According to r²SCAN, triclinic Fe2Al13 [P-1] has a net magnetic moment μ of 0.00 μB/atom.
According to HSE12s, L12 MnPt3 has a net magnetic moment μ of 1.38 μB/atom. As measured, it has a saturation moment per atom of 1.03 μB (Cu3Au type, 77 K).